First-principles data

amorphous Zr17.5Bi14Nb3.5O64.9 was studied in r2SCAN+rVV10 (remark: a learned potential made the glass), where its Cahill-Pohl minimum thermal conductivity at 300 K equals 0.75 W/(m K), its Cahill-Pohl minimum thermal conductivity at high temperature equals 0.81 W/(m K), its longitudinal speed of sound equals 4.17 km/s and its transverse speed of sound equals 2.23 km/s.
Within r2SCAN+rVV10, amorphous Si30.1Mg4.9O65 (remark: a learned potential made the glass) is found to have a Cahill-Pohl minimum thermal conductivity at 300 K of 1.0 W/(m K), a Cahill-Pohl minimum thermal conductivity at high temperature of 1.2 W/(m K), a longitudinal speed of sound of 5.77 km/s and a transverse speed of sound of 3.48 km/s.